Calculations on GaAgCs2Cl6 [Fm-3m] with r²SCAN+rVV10 yield a unit cell volume (Z = 4) of 1056 Å³ and a volume per atom of 26.40 Å³. With r²SCAN+rVV10, we obtain for Bi3NiY2La2S [R3m] a unit cell volume (hexagonal axes, Z = 3) of 754.4 Å³. Calculations on VScF7 [Cmcm] with r²SCAN+U yield a unit cell volume (36 atoms) of 457.6 Å³ and a volume per atom of 12.71 Å³. With DFT (PBEsol), we obtain for V4GeSiN2 [P-6m2] a unit cell volume of 89.06 Å³ and a number of atoms in the cell of 8. With DFT (PBEsol), we obtain for AsF3 [Fm-3m] a unit cell volume of 153.6 Å³ and a number of formula units Z of 4. With HSE06 hybrid DFT, we obtain for Sr2ZnO3 [C2/c] a unit cell volume (Z = 8) of 729.5 Å³ and a volume per atom of 15.20 Å³. Calculations on GaZnTaGe [I-4m2] with DFT (PBEsol) yield a unit cell volume of 122.5 Å³, a number of atoms in the cell of 8 and a volume per atom of 15.31 Å³. With DFT (PBE), we obtain for PdSe [F-43m] a unit cell volume of 185.3 Å³ and a number of atoms in the cell of 8. Calculations on Sr3Ca3As4P2 [P-62m] with r2SCAN meta-GGA yield a unit cell volume of 335.4 Å³ and a number of atoms in the cell of 12. Calculations on MoWO6 [P21] with SevenNet-0 (machine-learned potential) yield a unit cell volume of 231.5 Å³ and a number of formula units Z of 2. Calculations on Mn [P4132] with SevenNet-l3i5 (machine-learned potential) yield a unit cell volume of 218.8 Å³, a number of atoms in the cell of 20 and a volume per atom of 10.94 Å³. Calculations on InCa3O [Pm-3m] with DFT (PBEsol) yield a unit cell volume of 112.4 Å³ and a number of formula units Z of 1. With DFT (PBEsol), we obtain for beta-CsSiH3 a unit cell volume of 196.8 Å³ and a number of atoms in the cell of 10. With SevenNet-l3i5 (machine-learned potential), we obtain for Au4ScCa [P4/mmm] a unit cell volume (Z = 1) of 121.3 Å³. With r2SCAN meta-GGA, we obtain for ReKO4 [F-43m] a unit cell volume of 1022 Å³ and a number of atoms in the cell of 24. With DFT-LDA, we obtain for hexagonal-diamond Ge [P63/mmc] a unit cell volume of 88.89 Å³ and a number of atoms in the cell of 4. Calculations on CaIrAl4Si2 [P4/mmm] with optB88-vdW yield a unit cell volume of 148.1 Å³, a number of atoms in the cell of 8 and a volume per atom of 18.52 Å³. Calculations on SnBa2STe2Se [Immm] with r2SCAN meta-GGA yield a unit cell volume of 474.9 Å³ and a number of atoms in the cell of 14. With DFT (PBE), we obtain for Ga3P2As [I-4m2] a unit cell volume (Z = 2) of 265.9 Å³. Calculations on dolomite-type BaTiB2O6 [R-3] with DFT (PBEsol) yield a unit cell volume (hexagonal axes, Z = 3) of 357.0 Å³. Calculations on LaGeSn [I-4m2] with DFT (PBE) yield a unit cell volume (12 atoms) of 333.3 Å³. With r2SCAN meta-GGA, we obtain for SnMn2CuO6 [R3] a unit cell volume (hexagonal axes, 30 atoms) of 317.2 Å³. With r2SCAN meta-GGA, we obtain for TiSc2MgS6 [R-3] a unit cell volume (hexagonal axes) of 616.5 Å³ and a number of formula units Z of 3. With PET-OMAD-S (machine-learned potential), we obtain for InGa2AlSb4 [R3m] a unit cell volume (hexagonal axes, 24 atoms) of 723.2 Å³. With DFT-LDA, we obtain for Bi5SbTe5Se [P3m1] a unit cell volume of 383.5 Å³ and a number of formula units Z of 1. Calculations on Sc2InGaS6 [P-6m2] with DFT (PBE) yield a unit cell volume of 224.0 Å³ and a number of atoms in the cell of 10. With DFT (PBEsol), we obtain for CoMnF6 [R-3] a unit cell volume (hexagonal axes, 24 atoms) of 276.9 Å³. Calculations on SnGe2Pb2 [Cm] with PET-MAD-S 1.6 (machine-learned potential) yield a unit cell volume (20 atoms) of 645.3 Å³ and a volume per atom of 32.27 Å³. Calculations on CoRhMn2Ge2 [P-6m2] with AM05 yield a unit cell volume (Z = 1) of 76.10 Å³ and a volume per atom of 12.68 Å³. Calculations on ZnK2Se2 [Ibam] with DFT (PBEsol) yield a unit cell volume (20 atoms) of 574.3 Å³ and a volume per atom of 28.71 Å³. With PBE+rVV10L, we obtain for Hf3GeO8 [C2/m] a unit cell volume of 284.5 Å³ and a number of atoms in the cell of 24. With DFT (PBE), we obtain for AgCsO [I4/mmm] a unit cell volume of 683.8 Å³ and a number of formula units Z of 8.